iron titanium molybdenum oxide (FeTiMoO₆) [No. 102] by r²SCAN+U → calculated direct band gap 0.90 eV
cesium iron titanium oxide (CsFeTi₂O₆) [No. 15] by DFT-HSE06 → calculated direct band gap 4.06 eV
cesium mercury plutonium selenide (CsHgPuSe₃) [No. 63] by DFT-HSE06 → calculated direct band gap 1.81 eV
Zn2FeScO5 [P-3m1] by r²SCAN+U → calculated direct band gap 2.17 eV
CaAg2HfF8 [Pmmm] by DFT-HSE06 → calculated direct band gap 4.59 eV, calculated E_gap with SO coupling 4.44 eV, calculated direct gap E_g,dir with spin-orbit coupling included 4.50 eV
Na₂B₈O₁₃ [No. 14] by optB86b-vdW → calculated direct band gap 5.54 eV
RbZnNpS3 [Cmcm] by DFT-HSE06 → calculated direct band gap 2.34 eV
β-TeI by DFT-HSE06 → calculated direct band gap 1.62 eV, calculated E_gap with SO coupling 1.12 eV, calculated direct gap E_g,dir with spin-orbit coupling included 1.31 eV [observed: band gap = 0.78 eV (β, single crystal, thermal gap from conductivity, electrical conductivity vs temperature); TeI (α, P-1): optical gap = 1.0 eV (powder, diffuse reflectance)]
WTe2 [R3m] by DFT-HSE06 → calculated direct band gap 1.46 eV, calculated E_gap with SO coupling 0.96 eV, calculated direct gap E_g,dir with spin-orbit coupling included 1.06 eV [observed: WTe2 (1T'): band gap = 0.06 eV (monolayer, film, epitaxial, approximate, spin-orbit gap, STS and ARPES)]
strontium chromium oxide (SrCrO₃) [No. 11] by DFT-HSE06 → calculated direct band gap 1.93 eV
NdZnPO [No. 166] by DFT-HSE06 (remark: 4f levels left out) → calculated direct band gap 2.09 eV, calculated E_gap with SO coupling 1.99 eV
Cs₂CdPb intermetallic [No. 63] by HSE06+D3 → calculated direct band gap 0.46 eV, calculated E_gap with SO coupling 0.41 eV, density 5.53 g/cm3, energy relative to competing phases -25 meV per atom
Cd₄B₆O₁₃ [No. 217] by DFT-HSE06 → calculated direct band gap 4.35 eV, calculated E_gap with SO coupling 4.23 eV
cesium strontium uranium bromide (CsSrUBr₆) [No. 163] by DFT-HSE06 → calculated direct band gap 3.32 eV
C₆H₈N₆O₄ [No. 2] by DFT-HSE06 → calculated direct band gap 4.28 eV, calculated E_gap with SO coupling 4.24 eV
magnesium vanadium oxide (MgVO₂) [No. 166] by DFT-HSE06 → calculated direct band gap 3.53 eV
KAsSe₂ [No. 9], geometry from r2SCAN plus rVV10 nonlocal correlation by DD-RSH-CAM with spin-orbit coupling → calculated direct band gap 2.94 eV
NpCCl [No. 12] by r²SCAN+rVV10 → calculated direct band gap 0.44 eV
NH4Li(NH3)4PNH2S3·NH3 [P-1] by DFT-HSE06 → calculated direct band gap 4.53 eV, calculated E_gap with SO coupling 4.48 eV
cesium samarium sulfide (CsSmS₂) [No. 166] by DFT-HSE06 (remark: 4f levels left out) → calculated direct band gap 3.49 eV, calculated E_gap with SO coupling 2.93 eV
Cd3BeTe4 [P-43m] by DFT-HSE06 → calculated direct band gap 2.03 eV, calculated E_gap with SO coupling 1.73 eV, density 5.61 g/cm3, energy relative to competing phases 37 meV per atom
antifluorite Mg₂Sn [No. 225] by DFT-HSE06 → calculated direct band gap 2.05 eV, calculated E_gap with SO coupling 0.00 eV [observed: smallest direct gap = 1.2 eV, band gap = 0.33 eV (0 K, indirect)]
calcium mercury fluoride (CaHg₄F₁₀) [No. 87] by DFT-HSE06 → calculated direct band gap 3.52 eV, calculated E_gap with SO coupling 3.22 eV, calculated direct gap E_g,dir with spin-orbit coupling included 3.22 eV
trirutile NiTa₂O₆, based on the r²SCAN + U crystal structure by r²SCANh → calculated direct band gap 4.21 eV
C8H6Cl2HgN4 [P2/c] by DFT-HSE06 → calculated direct band gap 3.92 eV, calculated E_gap with SO coupling 3.70 eV, calculated direct gap E_g,dir with spin-orbit coupling included 3.88 eV
tin oxide (SnO) [No. 31] by DFT-HSE06 → calculated direct band gap 2.77 eV, calculated E_gap with SO coupling 2.00 eV [observed: SnO (P4/nmm): smallest direct gap = 2.27 eV, band gap = 0.7 eV (indirect, optical absorption)]
C₁₆H₂₀INO₂ [No. 2] by DFT-HSE06 → calculated direct band gap 2.42 eV, calculated E_gap with SO coupling 2.42 eV, calculated direct gap E_g,dir with spin-orbit coupling included 2.42 eV
magnesium bromide (MgBr₂) [No. 166] by DFT-HSE06 → calculated direct band gap 5.60 eV, calculated E_gap with SO coupling 5.45 eV, calculated direct gap E_g,dir with spin-orbit coupling included 5.45 eV [observed: MgBr2 (P-3m1): band gap = 8.2 eV]
U3Cu3Sb4 [I-43d] by DFT-HSE06 → calculated direct band gap 0.49 eV
rubidium calcium niobium sulfide (RbCaNbS₄) [No. 11] by DFT-HSE06 → calculated direct band gap 3.03 eV, calculated E_gap with SO coupling 2.96 eV
SrLaCrSnO6 [Pc] by DFT-HSE06 → calculated direct band gap 3.79 eV, calculated E_gap with SO coupling 3.78 eV
Ag₂GaBS₄ [No. 82] by DFT-HSE06 → calculated direct band gap 2.95 eV, calculated E_gap with SO coupling 2.80 eV